DFT results

Mg2HgZnO4 (P4/mmm)
functional: PBEsol
unit-cell volume: 89.48 Å³
number of formula units Z: 1
volume per atom: 11.18 Å³

Ni5Ag3 (Cmmm)
functional: SevenNet-0 (machine-learned potential)
unit-cell volume (Z = 2): 214.0 Å³
volume per atom: 13.38 Å³

YAl2Ge2 (P-3m1)
functional: LDA
unit-cell volume: 98.26 Å³
number of atoms in the cell: 5
volume per atom: 19.65 Å³

SrMnCl4 (P2/c)
functional: r2SCAN+U
unit-cell volume: 307.9 Å³
number of atoms in the cell: 12

TiHf2NbO8 (Cm)
functional: PBEsol
unit-cell volume: 311.4 Å³
number of atoms in the cell: 24

Ge2Sb2S5 (P-3m1)
functional: LDA
unit-cell volume: 188.1 Å³
number of atoms in the cell: 9

NbPt2Cu (P4/mmm)
functional: r2SCAN
unit-cell volume (4 atoms): 59.98 Å³

TaTi3Si4 (Pmmm)
functional: LDA
unit-cell volume (8 atoms): 113.3 Å³